DFT results

Compound  Space group  expt.  Functional  Convex hull distance ΔE<sub>hull</sub> [meV per atom]  Cohesive energy per atom [eV per atom]  Crystal density [g/cm³]
Ag<sub>3</sub>CuS<sub>2</sub>  R-3m, #166  Ag3CuS2 (jalpaite, I41/amd): density = 6.82 g/cm³ (measured density)  r2SCAN+rVV10  114  3.34  5.26